| formula | functional | result |
|---|---|---|
| A15 Nb<sub>3</sub>Au(111) deposited on monoclinic V<sub>2</sub>O<sub>5</sub>(001) | r2SCAN+rVV10 | shortest interatomic distance across the interface 2.03 angstrom; dipole potential step across the interface -3.32 eV |
| cubic VN(100) deposited on cubic ZnSe(100) | r2SCAN+rVV10 | shortest interatomic distance across the interface 2.04 angstrom; dipole potential step across the interface -0.684 eV |
| monoclinic NbAs<sub>2</sub>(001) deposited on trigonal AgScSe<sub>2</sub>(10-10) | r2SCAN+rVV10 | shortest interatomic distance across the interface 2.60 angstrom; dipole potential step across the interface -1.29 eV |
| rutile RuO<sub>2</sub>(100) deposited on scheelite-type CaZnF<sub>4</sub>(001) | r2SCAN+rVV10 | shortest interatomic distance across the interface 1.95 angstrom; dipole potential step across the interface 0.10 eV |
| tetragonal HfH<sub>2</sub>(101) deposited on antifluorite Na<sub>2</sub>Te(111) | r2SCAN+rVV10 | shortest interatomic distance across the interface 2.31 angstrom; dipole potential step across the interface 1.48 eV |
| C49 ZrSi<sub>2</sub>(001) deposited on TiO<sub>2</sub>(112) (I4<sub>1</sub>/amd) | r2SCAN+rVV10 | shortest interatomic distance across the interface 1.69 angstrom; dipole potential step across the interface -0.86 eV |
| cubic Fe(100) deposited on cubic RuSi(100), fit 2 | r2SCAN+rVV10 | shortest interatomic distance across the interface 2.28 angstrom; dipole potential step across the interface -0.910 eV |
| tetragonal TiAl<sub>3</sub>(101) deposited on hexagonal InN(0001)B, fit 2 | r2SCAN+rVV10 | shortest interatomic distance across the interface 1.84 angstrom; dipole potential step across the interface -0.412 eV |
| monoclinic Gd<sub>3</sub>BiO<sub>3</sub>(001) deposited on SiO<sub>2</sub>(110) (I-42d) | r2SCAN+rVV10 | shortest interatomic distance across the interface 1.63 angstrom |
| rock-salt CdO(100) deposited on cubic SiC<sub>2</sub>N<sub>4</sub>(100) | r2SCAN+rVV10 | shortest interatomic distance across the interface 1.64 angstrom; dipole potential step across the interface -3.54 eV |
| Fm-3m HoTe(100) on Fm-3m MnO(100) | r2SCAN+rVV10 | shortest interatomic distance across the interface 2.30 angstrom; dipole potential step across the interface 1.12 eV |
| cubic TaC(100) deposited on trigonal ZrSe<sub>2</sub>(0001) | r2SCAN+rVV10 | shortest interatomic distance across the interface 2.79 angstrom; dipole potential step across the interface -1.50 eV |
| chalcopyrite MgGeP<sub>2</sub>(001) deposited on cation-ordered rock-salt Li<sub>3</sub>NbO<sub>4</sub>(100) | r2SCAN+rVV10 | shortest interatomic distance across the interface 1.73 angstrom |
| fcc Pd(110) deposited on cubic Pd<sub>16</sub>S<sub>7</sub>(110) | r2SCAN+rVV10 | shortest interatomic distance across the interface 2.29 angstrom |
| I41md TaP(001) on F-43m ZnS(100) | r2SCAN+rVV10 | shortest interatomic distance across the interface 2.37 angstrom |
| fcc Ni(100) deposited on tetragonal Ca<sub>4</sub>Sb<sub>2</sub>O(001) | r2SCAN+rVV10 | shortest interatomic distance across the interface 2.79 angstrom; dipole potential step across the interface 2.35 eV |
| hexagonal YCuO<sub>2</sub>(11-20) deposited on orthorhombic Sr<sub>2</sub>In<sub>2</sub>O<sub>5</sub>(100) | r2SCAN+rVV10 | shortest interatomic distance across the interface 1.85 angstrom; dipole potential step across the interface -1.55 eV |
| P63/mmc TaS2(0001) on P-3m1 ZrSe2(0001) | r2SCAN+rVV10 | shortest interatomic distance across the interface 3.32 angstrom; dipole potential step across the interface 0.21 eV |
| P6/mmm YSi2(10-10) on P21/c As2Se3(010) | r2SCAN+rVV10 | shortest interatomic distance across the interface 2.62 angstrom; dipole potential step across the interface 0.03 eV |
| cubic FeNi<sub>3</sub>(100) deposited on tetragonal Zn<sub>3</sub>P<sub>2</sub>(001) | r2SCAN+rVV10 | shortest interatomic distance across the interface 2.15 angstrom; dipole potential step across the interface 0.20 eV |
| cubic TaC(100) deposited on cubic CaS(100) | r2SCAN+rVV10 | shortest interatomic distance across the interface 2.70 angstrom; dipole potential step across the interface 0.74 eV |
| Fm-3m Au(111) on Pm-3m Sr3BiN(110) | r2SCAN+rVV10 | shortest interatomic distance across the interface 2.94 angstrom |
| pyrochlore Bi<sub>2</sub>Ir<sub>2</sub>O<sub>7</sub>(110) deposited on L12 ThRh<sub>3</sub>(110) | r2SCAN+rVV10 | shortest interatomic distance across the interface 2.09 angstrom |
| cubic HfN(100) deposited on triclinic HfZrO<sub>4</sub>(001) [baddeleyite (001)] | r2SCAN+rVV10 | shortest interatomic distance across the interface 2.05 angstrom; dipole potential step across the interface -1.20 eV |